First-principles data

HSE12s gives MnIrCoSi [Imm2] a net magnetic moment of 1.3 μB per atom.
vdW-DF-cx predicts that La3RuSn [Pm-3m] (at 2 GPa) has a volume of 30 Å³ per atom.